{"compound": "trigonal Gd₂GeI₂", "space_group": "P3̄m1", "method": "r²SCAN+rVV10", "closest Gd–Ge contact distance [Å]": 2.92, "closest Gd–I contact distance [Å]": 3.17}
{"compound": "rhombohedral CaYSeS", "space_group": "R3m", "method": "r²SCAN", "closest Y–S contact distance [Å]": 2.79, "closest Ca–S contact distance [Å]": 2.82, "closest Y–Se contact distance [Å]": 2.89}
{"compound": "Ni3In", "space_group": "P63/mmc", "method": "r²SCAN", "closest Ni–Ni contact distance [Å]": 2.48, "closest Ni–In contact distance [Å]": 2.65}
{"compound": "Ac4O2S3F2", "space_group": "P-3m1", "method": "r²SCAN", "closest Ac–F contact distance [Å]": 2.47, "closest Ac–O contact distance [Å]": 2.47, "closest Ac–S contact distance [Å]": 3.17}
{"compound": "monoclinic Co₂Ni₈Rh", "space_group": "C2/m", "method": "r²SCAN", "closest Co–Co contact distance [Å]": 2.44, "closest Co–Ni contact distance [Å]": 2.44, "closest Ni–Ni contact distance [Å]": 2.44, "closest Ni–Rh contact distance [Å]": 2.51}
{"compound": "triclinic C₂₀H₂₈CoN₄O₁₂", "space_group": "P1̄", "method": "r²SCAN+rVV10", "closest Co–O contact distance [Å]": 2.05}
{"compound": "orthorhombic La₂Ni₃", "space_group": "Immm", "method": "r²SCAN", "closest Ni–Ni contact distance [Å]": 2.36, "closest La–Ni contact distance [Å]": 2.89}
{"compound": "rhombohedral TaMo₆", "space_group": "R3̄", "method": "r²SCAN", "closest Mo–Mo contact distance [Å]": 2.72, "closest Ta–Ta contact distance [Å]": 2.76}
{"compound": "Y2RuIn", "space_group": "P4/mmm", "method": "r²SCAN", "closest Y–Ru contact distance [Å]": 2.96, "closest Y–In contact distance [Å]": 3.29}
{"compound": "ScCu5Al7", "space_group": "Imm2", "method": "r²SCAN", "closest Cu–Al contact distance [Å]": 2.47, "closest Cu–Cu contact distance [Å]": 2.50, "closest Sc–Al contact distance [Å]": 2.93}
{"compound": "Gd3InO6", "space_group": "Cmc21", "method": "r²SCAN", "closest In–O contact distance [Å]": 2.02, "closest Gd–O contact distance [Å]": 2.26}
{"compound": "CsHg", "space_group": "P-1", "method": "r²SCAN", "closest Hg–Hg contact distance [Å]": 3.03, "closest Cs–Hg contact distance [Å]": 3.88}